Calculated properties

Formula & Space group & Theory & Result \\
\hline
YCuSnS3 & P21/m & r2SCAN & temperature coefficient of the band gap at 300 K -0.47 meV/K; zero-point renormalisation (ZPR) of E$_g$ -109 meV; vibrational correction to the energy gap at 300 K including zero-point motion -203 meV; temperature-induced bandgap shift from 0 K to 300 K -94 meV; mean ε$_∞$ 8.10 \\
Ni$_{14}$IrSn & Amm2, no. 38 & r2SCAN & magnitude of m$_s$(Ir) with SOC 0.35 μB; total m$_s$ (with SOC) 9.80 μB per formula unit \\